First-principles data

Q: What does r2SCAN meta-GGA give for Bi1 In5 (#12)?
A: The In 5s partial density of states at the Fermi level per eV per In atom is 0.10, the In 5p partial density of states at the Fermi level per eV per In atom is 0.35, the Bi 6s partial density of states at the Fermi level per eV per Bi atom is 0.034 and the Bi 6p partial density of states at the Fermi level per eV per Bi atom is 0.58.

Q: What does r2SCAN+rVV10 with HSE06 band edges give for triclinic HfZrO4(101) [baddeleyite (-101)] on hexagonal ZnO(10-10)?
A: The valence band offset Ev(HfZrO4) − Ev(ZnO) is -0.214 eV and the conduction band offset Ec(HfZrO4) − Ec(ZnO) is 2.63 eV.

Q: What does r2SCAN+rVV10 give for Pnma Ca2SiO4(100) on P41212 SiO2(100)?
A: The minimum distance across the interface d_min is 1.65 Å.

Task: estimate the SOGGA result for Nb2H (C222).
Answer: lowest q = 0 optical phonon frequency ν_opt (minus sign if imaginary) 159.9 1/cm

Task: estimate the r2SCAN+rVV10 result for Cs1 H8 N3 (#20).
Answer: me* along b 0.41 m₀, me* along a 0.50 m₀ and conduction-band effective mass along c 0.52 m₀

Task: estimate the r2SCAN+rVV10 result for Br7 I1 Pa3 (#156).
Answer: net magnetic moment of the monolayer 5 μB per formula unit, monolayer thickness excluding van der Waals radii 4.32 Å, monolayer strain on release from the crystal 0.0 %, interlayer distance in the bulk crystal 7.02 Å and closest interlayer contact distance 3.84 Å

Task: estimate the r2SCAN meta-GGA result for As1 Na2 Nb1 O6 (#15).
Answer: magnetization M 0.00 Bohr magnetons per atom

Q: What does r2SCAN+rVV10 give for Ba6 Bi3 Sb1 (#14)?
A: The effective hole mass along a direction 13° from the a axis is 2.6 m₀, the effective hole mass parallel to b is 3.8 m₀ and the hole effective mass at 13° from the c* axis is 6.6 m₀.

Q: What does DFT-LDA give for Ag2 Au1 Ti1 (#139) (in the ScAuAg2 lattice)?
A: The magnetization M is 0.16 Bohr magnetons per atom.

Q: What does r2SCAN with HSE06 band edges give for H in an interstitial position (H_{i}) in beta-silver metavanadate (#8)?
A: The number of unpaired spins in charge state +1 is 0.00 and the number of unpaired spins in charge state 0 is 1.

Task: estimate the r2SCAN+rVV10 result for Ca1 Sb4 Sr1 (#6).
Answer: principal EFG component Vzz at the Sr site 2.13 ×10²¹ V/m², Sr-site field-gradient asymmetry parameter 0.10, magnitude of e²qQ/h at the Sr site 15.7 MHz, highest nuclear quadrupole resonance frequency of strontium 2.62 MHz, principal EFG component Vzz at the Ca site 0.97 ×10²¹ V/m² and Ca-site field-gradient asymmetry parameter 0.23

Q: What does DFT (PBEsol) give for RbMg4P2Bi (R-3m)?
A: The lowest q = 0 optical phonon frequency ν_opt (minus sign if imaginary) is 53.20 1/cm.

Q: What does r2SCAN meta-GGA give for Mn1 Ti2 (#139)?
A: The maximum atomic magnetic moment μ_max is 0.62 μB, the magnetisation μ0M is 0.30 T, the abs(P(EF)) is 57 % and the FM stabilisation energy against the most favourable competing order is -27 meV per magnetic atom.

Task: estimate the r2SCAN meta-GGA result for Y4CoCu3 (Pmm2).
Answer: volume dependence of the magnetic moment, ∂ln m/∂ln V 2.05 and B 68.2 GPa

Task: estimate the HSE06 hybrid DFT result for C2 Ca1 Cd1 N4 (#166) (SL with (m, n) = (2, 2)).
Answer: calculated band-gap energy 3.96 eV

Q: What does r2SCAN+U give for Cr1 Ga2 Mo1 O6 (#15) (at 300 kelvin)?
A: The grain-interior phonon thermal conductivity parallel to a at 100 nm grain size is 8.0 W/(m K), the intragranular κ_lat along the b axis (grain size 100 nm) is 9.8 W/(m K) and the intragranular κ_lat along the c axis (grain size 100 nm) is 14 W/(m K).

Task: estimate the r2SCAN meta-GGA result for the (021) Ca1 Pd1 Sn2 surface (#63).
Answer: surface formation energy 0.61 J m⁻²

Task: estimate the r2SCAN+rVV10 result for an α-Pa(110)/C15 NdPt2(111) junction.
Answer: W_sep 3.06 J m⁻², minimum distance across the interface d_min 2.79 Å and ΔΦ (Pa relative to NdPt2) -0.307 eV

Q: What does r2SCAN+rVV10 give for Cs2 O2 Sn1 (#19)?
A: The me* along a is 0.94 m₀, the me* along b is 2.5 m₀ and the conduction-band effective mass along c is 3.3 m₀.

Task: estimate the HSE06 hybrid DFT result for NaOH·4H2O (#5).
Answer: calculated band-gap energy 6.47 eV

Task: estimate the DD-RSH-CAM result for antisite O on the N sublattice (O_{N}) in tin(II) oxide carbodiimide (#56).
Answer: trap level Et − Ev (+/-) 1.83 eV and trap depth Ec − Et (+/-) 0.64 eV

Q: What does r2SCAN meta-GGA give for Mn1 Pt2 (#141)?
A: The calculated band-gap energy is 0.00 eV.

Q: What does r2SCAN+rVV10, against HSE06's band edges give for H in an interstitial position (H_{i}) in Al1 As3 Hg1 Si1 (#21)?
A: The donor ionisation energy (EC − ED) is 0.39 eV, the acceptor ionization energy is 0.35 eV, the energy separation between the deepest defect level and the nearest band edge is 0.35 eV and the defect formation energy of interstitial hydrogen in the +1 charge state for EF at the top of the valence band is 1.15 eV.

Q: What does r2SCAN+rVV10 with HSE06 band edges give for a B dopant on a Ge site (B_{Ge}) in Ga2 Ge1 Te1 (#122) (in the growth environment that most promotes this defect)?
A: The formation energy at the VBM for charge state 0 is 1.26 eV and the formation energy at the VBM for charge state -1 is 1.28 eV.

Q: What does r2SCAN meta-GGA give for C1 Fe4 Ga2 Mn2 (#123)?
A: The CIE L* is 78, the a* value is 0.00, the colour coordinate b* is 7 and the chroma (C*ab) is 7.

Task: estimate the r2SCAN meta-GGA result for Mo1 Nb2 Ta1 (#139).
Answer: atomic volume 17.3 Å³ per atom

Q: What does r2SCAN meta-GGA give for Al1 Ga3 N4 (#6)?
A: The isochoric specific heat capacity (298 K) is 0.461 J/g·K.

Task: estimate the r2SCAN+U result for Ca3 Mn5 O24 Sr5 Ti3 (#1).
Answer: modulus of rigidity (G) 101 GPa, Young's modulus 256 GPa, transverse contraction ratio 0.27, density 5.09 g cm⁻³, B 186 GPa and universal anisotropy index A^U 0.23

Task: estimate the r2SCAN + SOC result for electrons in Cu1 Na2 P1 (#63) (remark: The undoped crystal's own electrons and holes change the coefficient by 10 μV/K or more up to 10¹⁸ per cm³ at 900 K, and the second set's often at heavier doping and lower temperature too. Those values hang on the gap, and on giving electrons and holes the same relaxation time. r2SCAN usually makes a gap too narrow. HSE06 gives these bands a gap of 1.31 eV).
Answer: thermopower S with 1e+18 carriers/cm³ at 900 K -458 uV/K, thermopower S with 1e+19 carriers/cm³ at 900 K -388 uV/K, thermopower S with 1e+20 carriers/cm³ at 900 K -214 uV/K and thermopower S with 1e+21 carriers/cm³ at 900 K -90 uV/K

Task: estimate the r2SCAN meta-GGA result for In7GaO12 (C2/c) (at 300 K).
Answer: κph ∥ a 8.7 W/(m K), κL along b 9.1 W/(m K) and κph ∥ c 9.1 W/(m K)

Q: What does perturbation theory (r2SCAN) give for S2 Te7 (#5) (temperature: 300, bands: hse06, carriers: holes, doping: 19)?
A: The high-frequency dielectric constant ε∞ used in the AMSET calculation is 18.2.

Task: estimate the SevenNet-0 (machine-learned potential) result for Eu3Bi2 (P-3m1).
Answer: lowest q = 0 optical phonon frequency ν_opt (minus sign if imaginary) 37.79 1/cm